{"formula": "CHfMgNb", "sg": "P2/m, #10", "xc": "r2SCAN+SOC", "unit cell volume (Z = 2) [Å³]": 135.5}